Computed values

Formula & Space group & Functional & Crystal density [g/cm³] & Energy above the convex hull of competing phases [meV atom⁻¹] & Atomisation energy per atom [eV atom⁻¹] & observed \\
\hline
MnCrF$_{5}$ & C2/c & r²SCAN & 3.73 & 13 & 4.59 & MnCrF5 (orthorhombic): density = 3.73 g/cm³ (X-ray density) \\